NbS4Ta2 (Pm) was studied in GGA-PBEsol, where its density of states within about 0.4 eV of the Fermi energy equals 0.386 states/eV per atom.
BaCeCuTeSe2 (Cmcm) was studied in r²SCAN+rVV10, where its ΔE_hull equals 21 meV/atom, its atomization energy per atom equals 4.79 eV atom⁻¹, its density ρ equals 5.81 g/cm^3 and its formation energy with SOC equals -1.688 eV atom⁻¹.
Within r²SCAN+rVV10 shifted to the HSE06 gap, AuBaScTe3 (P21/m) is found to have a theoretical onset energy in excess of the band gap E_g of 0.32 eV, a direct absorption onset at α = 10 μm⁻¹ of 2.12 eV, an optical absorption coefficient for vertical transitions at a wavelength of 589 nm of 9.4 per μm and an ideal solar conversion efficiency of a 0.5 micron thick PV cell without phonon-assisted absorption of 16.1 %.
Al6AuBa (P4/mmm) was studied in PET-OMAD-S (machine-learned potential), where its volume per atom equals 20.9 Å^3/atom.
Within r²SCAN+rVV10, Mo3O8Pb (Immm) is found to have a net magnetization of 0.33 μB/atom.
Zn7Se2Te5 (C2/m) was studied in vdW-DF3-opt1 (remark: doubtful: it includes the strain energy of another functional's geometry), where its ΔE_f equals -0.25 eV atom⁻¹.
Within r²SCAN, a crystalline IrNi/Al2O3 stack, interfacial oxygen 7 nm⁻² (remark: a learned potential made the glass) is found to have a vacuum work function of the separated metal slab of 6.152 eV and an unrelaxed W_sep of 1.561 J/m^2.
CuGe3Pd4Sr2 (P-4m2) was studied in r²SCAN, where its modulus of rigidity (G) equals 25.6 GPa, its modulus of elasticity equals 70.4 GPa, its Poisson's ratio ν equals 0.38, its density ρ equals 7.54 g/cm^3, its bulk modulus (K) equals 95.0 GPa and its universal anisotropy index A^U equals 1.0.